Calculated properties

Within r2SCAN, Nb$_{2}$VIr (P4$_{2}$/mmc) is found to have a reflectance (450 nm) of 63 %, a reflectance (550 nm) of 66 %, a reflectance (633 nm) of 65 % and a reflectance (650 nm) of 66 %.
Within r2SCAN, Sr$_{3}$Rh$_{4}$Ge$_{4}$ (I$\bar{4}$3m) is found to have a reflectance (450 nm) of 48 %, a reflectance (550 nm) of 41 %, a reflectance (633 nm) of 48 % and a reflectance (650 nm) of 48 %.